Computed values

compound; symmetry; theory; result
La2Mg3Ni2In; Cm; r2SCAN meta-GGA; "unscreened plasma energy of free electrons 2.62 eV; least unscreened plasma energy over polarisations 1.84 eV; lowest plasmon 11.75 eV; plasmonic quality −ε1/ε2 at 633 nm 0.00; sunlight absorbed by an opaque piece 42 %; daylight through a 10 nm film 19 %"
LaRh6Sn3Si; P-6m2; r2SCAN meta-GGA; "unscreened plasma energy of free electrons 3.05 eV; lowest plasmon 15.62 eV; sunlight absorbed by an opaque piece 44 %; daylight through a 10 nm film 22 %; width of hyperbolic range 0.00 eV; mean interband ε2 from 800 to 2500 nm 35"
YRu2RhB2; Cmmm; r2SCAN meta-GGA; "unscreened plasma energy of free electrons 4.33 eV; least unscreened plasma energy over polarisations 3.48 eV; lowest plasmon 18.23 eV; sunlight absorbed by an opaque piece 44 %; daylight through a 10 nm film 31 %; width of hyperbolic range 0.00 eV"
SmAuSb2; P4/nmm; r2SCAN+rVV10; "unscreened plasma energy of free electrons 4.84 eV; least unscreened plasma energy over polarisations 2.50 eV; lowest plasmon 14.56 eV; sunlight absorbed by an opaque piece 42 %; daylight through a 10 nm film 19 %; width of hyperbolic range 0.04 eV"
Cu5SnAs; P4/mmm; r2SCAN meta-GGA; "unscreened plasma energy of free electrons 5.86 eV; least unscreened plasma energy over polarisations 5.66 eV; lowest plasmon 14.81 eV; sunlight absorbed by an opaque piece 40 %; daylight through a 10 nm film 31 %; width of hyperbolic range 0.00 eV"
CaLaGaGe; Amm2; r2SCAN meta-GGA; "unscreened plasma energy of free electrons 2.31 eV; least unscreened plasma energy over polarisations 2.09 eV; lowest plasmon 13.10 eV; sunlight absorbed by an opaque piece 53 %; daylight through a 10 nm film 28 %; width of hyperbolic range 0.00 eV"
TiVCo2; P4/mmm; r2SCAN meta-GGA; "unscreened plasma energy of free electrons 3.69 eV; least unscreened plasma energy over polarisations 3.64 eV; lowest plasmon 16.04 eV; sunlight absorbed by an opaque piece 46 %; daylight through a 10 nm film 17 %; width of hyperbolic range 0.00 eV"
Ba3Au3Ga2; Cmcm; r2SCAN meta-GGA; "unscreened plasma energy of free electrons 2.27 eV; least unscreened plasma energy over polarisations 1.72 eV; lowest plasmon 8.25 eV; plasmonic quality −ε1/ε2 at 633 nm 0.25; sunlight absorbed by an opaque piece 45 %; daylight through a 10 nm film 37 %"
HfNb6Mo2; C2/m; r2SCAN meta-GGA; "unscreened plasma energy of free electrons 5.56 eV; least unscreened plasma energy over polarisations 4.78 eV; lowest plasmon 10.58 eV; plasmonic quality −ε1/ε2 at 633 nm 0.14; sunlight absorbed by an opaque piece 33 %; daylight through a 10 nm film 19 %"
Mg3Au2Al7; R-3m; r2SCAN meta-GGA; "unscreened plasma energy of free electrons 6.05 eV; least unscreened plasma energy over polarisations 3.46 eV; lowest plasmon 14.50 eV; plasmonic quality −ε1/ε2 at 633 nm 0.75; sunlight absorbed by an opaque piece 22 %; daylight through a 10 nm film 11 %"
SrIrZn2; R3m; r2SCAN meta-GGA; "unscreened plasma energy of free electrons 4.15 eV; least unscreened plasma energy over polarisations 2.62 eV; lowest plasmon 11.46 eV; plasmonic quality −ε1/ε2 at 633 nm 0.53; sunlight absorbed by an opaque piece 42 %; daylight through a 10 nm film 30 %"
Pt7BiSb2; I4/mmm; r2SCAN meta-GGA; "unscreened plasma energy of free electrons 3.64 eV; least unscreened plasma energy over polarisations 3.38 eV; lowest plasmon 20.69 eV; plasmonic quality −ε1/ε2 at 633 nm 0.16; sunlight absorbed by an opaque piece 36 %; daylight through a 10 nm film 18 %"
Li2PdIn; F-43m; r2SCAN meta-GGA; "unscreened plasma energy of free electrons 7.34 eV; lowest plasmon 6.99 eV; plasmonic quality −ε1/ε2 at 633 nm 3.9; sunlight absorbed by an opaque piece 18 %; daylight through a 10 nm film 60 %; mean interband ε2 from 800 to 2500 nm 23"
La2PtAg3; Pmm2; r2SCAN meta-GGA; "unscreened plasma energy of free electrons 3.99 eV; least unscreened plasma energy over polarisations 3.52 eV; lowest plasmon 10.35 eV; plasmonic quality −ε1/ε2 at 633 nm 0.36; sunlight absorbed by an opaque piece 40 %; daylight through a 10 nm film 40 %"
Sc4Ga2S; C2/m; r2SCAN meta-GGA; "unscreened plasma energy of free electrons 2.83 eV; least unscreened plasma energy over polarisations 2.05 eV; lowest plasmon 15.09 eV; sunlight absorbed by an opaque piece 48 %; daylight through a 10 nm film 32 %; width of hyperbolic range 0.00 eV"
La2Zn4SnGe3; P-4m2; r2SCAN meta-GGA; "unscreened plasma energy of free electrons 4.59 eV; least unscreened plasma energy over polarisations 1.76 eV; lowest plasmon 13.69 eV; plasmonic quality −ε1/ε2 at 633 nm 0.07; sunlight absorbed by an opaque piece 37 %; daylight through a 10 nm film 17 %"